DFT results

Calculations on tetragonal Ba2 O1 Sc2 Si2 (space group I4/mmm, tetragonal) with SevenNet-l3i5 (machine-learned potential) yield a cell volume (Z = 2) of 353.1 Å³.
Calculations on tetragonal Ca3 H4 Tl1 (space group P4/mmm, tetragonal) with r²SCAN yield a unit cell volume of 137.4 Å³ and a number of atoms in the cell of 8.
Calculations on trigonal Cd6 S1 Se1 Te4 (space group P3m1, trigonal) with DFT-LDA yield a cell volume (12 atoms) of 295.0 Å³.
With r²SCAN, we obtain for monoclinic sodium hexafluorohafnate(IV) (Na2HfF6) (space group C2/c, monoclinic) a unit cell volume of 432.0 Å³ and a number of atoms in the cell of 36.
Calculations on hexagonal Mg1 Pb1 Zn1 (space group P6_3/mmc, hexagonal) with PET-OMat-S (machine-learned potential) yield a unit-cell volume of 138.1 Å³, a number of atoms in the cell of 6 and a volume per atom of 23.01 Å³.
Calculations on tetragonal Hf3 Rh2 Zr1 (space group P4mm, tetragonal) with r²SCAN yield a cell volume of 112.5 Å³ and a number of formula units Z of 1.
With GGA-PBEsol, we obtain for tetragonal Ag1 Co4 Ru5 (space group P4/mmm, tetragonal) a unit cell volume (Z = 1) of 124.1 Å³.
With GGA-PBEsol, we obtain for orthorhombic Cd3 Ga1 Zr2 (space group Fmmm, orthorhombic) a cell volume V of 949.2 Å³ and a number of atoms in the cell of 48.
Calculations on CaAg2GeS4 (space group I222) with GGA-PBEsol yield a unit cell volume of 335.3 Å³ and a number of atoms in the cell of 16.
With HSE, we obtain for monoclinic In2 S3 Se1 Zn1 (space group Cm, monoclinic) a unit cell volume (Z = 2) of 351.3 Å³.
With GGA-PBEsol, we obtain for monoclinic Hf1 N8 Si5 (space group Pm, monoclinic) a unit cell volume (Z = 1) of 159.9 Å³.
Calculations on tetragonal ordered BaZr0.5Ti0.5O3 (space group P4mm, tetragonal) with GGA-PBE yield a conventional cell volume of 143.4 Å³ and a number of atoms in the cell of 10.
Calculations on InAl3P2As2 (space group Cm) with HSE yield a cell volume V (16 atoms) of 366.4 Å³ and a volume per atom of 22.90 Å³.
Calculations on monoclinic Pt3 Re1 S8 (space group C2/m, monoclinic) with rev-vdW-DF2 yield a conventional cell volume (Z = 2) of 436.2 Å³ and a volume per atom of 18.18 Å³.
With DFT-LDA, we obtain for cubic P1 Pt1 Ru1 (space group F-43m, cubic) a volume of the conventional unit cell (12 atoms) of 167.9 Å³ and a volume per atom of 13.99 Å³.
With GFN1-xTB (tight binding), we obtain for In4NP2As (space group I-42m) a unit cell volume of 768.0 Å³ and a number of formula units Z of 4.